Formula & Symmetry & Functional & Result \\
\hline
AlIr₂Pt₃ & Cmmm & r²SCAN & unit-cell volume 350.9 Å³; number of formula units Z 4 \\
Mo₂AsP₂ & Cm & HSE06 & unit cell volume (Z = 4) 313.8 Å³ \\
NiPd₅ & P4/mmm & SevenNet-0 (machine-learned potential) & conventional cell volume (6 atoms) 88.48 Å³; volume per atom 14.75 Å³ \\
NbP & I4₁md & GGA-PBE & unit-cell volume (Z = 4) 127.8 Å³ \\
Na2HgSiS3Se & Cm & BEEF-vdW & volume of the unit cell 394.5 Å³; number of atoms in the cell 16 \\
YSr₂S₃ & C2/m & r2SCAN+rVV10 & cell volume 589.4 Å³; number of atoms in the cell 24; volume per atom 24.56 Å³ \\
GaIn₃N₃As & Cm & GFN1-xTB (tight binding) & cell volume (Z = 2) 288.2 Å³; volume per atom 18.01 Å³ \\
TiBr & R-3m & r2SCAN+rVV10 & volume of the unit cell (hexagonal axes, Z = 6) 255.8 Å³; volume per atom 21.32 Å³ \\
NbGaO₄ & P2/c & SevenNet-0 (machine-learned potential) & volume of the unit cell 132.5 Å³; number of atoms in the cell 12 \\
Au₂Zr₂N & P3̄m1 & r²SCAN & unit cell volume (Z = 1) 85.20 Å³ \\
Pd₂TiTaSi₄ & Pm & r²SCAN & cell volume V 120.8 Å³; number of formula units Z 1 \\
Tm₂Ba₃O₆ & C2/m & HSE06 & unit cell volume 803.4 Å³; number of formula units Z 4; volume per atom 18.26 Å³ \\
Ru₂Sm₃Ge₄ & C2/m & r²SCAN & unit cell volume 370.8 Å³; number of atoms in the cell 18; volume per atom 20.60 Å³ \\
BiSr₄As & Cmcm & HSE06 & unit-cell volume 874.9 Å³; number of atoms in the cell 24 \\
Sn₅Th₂N₂ & I4/mmm & r2SCAN+rVV10 & unit-cell volume (Z = 2) 439.0 Å³; volume per atom 24.39 Å³ \\
GaInSeS & P3m1 & PET-OMat-S+D3(BJ) (machine-learned potential) & unit cell volume 203.0 Å³; number of formula units Z 2 \\
Sn₂CuAg₅ & Pmm2 & GGA-PBE & conventional cell volume (8 atoms) 151.5 Å³ \\
Sn₃ZnPb₄Se₄Te₄ & C2/m & r²SCAN & conventional cell volume (Z = 2) 967.8 Å³ \\
Nb₂O₃F₃ & F4̄3m & r²SCAN & volume of the conventional unit cell (64 atoms) 1240 Å³ \\
SnSi₅ & P2₁/m & GFN1-xTB (tight binding) & conventional cell volume (12 atoms) 280.1 Å³; volume per atom 23.35 Å³ \\
Hg₄Ti₂Hf & I4/mmm & r²SCAN & unit cell volume (14 atoms) 275.5 Å³; volume per atom 19.68 Å³ \\
Rb₆TeSe₅ & P31m & LDA & unit cell volume 430.9 Å³; number of atoms in the cell 12 \\
Ga2SnTe & I-42d & TM & unit cell volume 469.4 Å³; number of formula units Z 4 \\
SnGeSi₂O₈ & P1 & PET-OMAD-S (machine-learned potential) & cell volume V 183.5 Å³; number of formula units Z 1 \\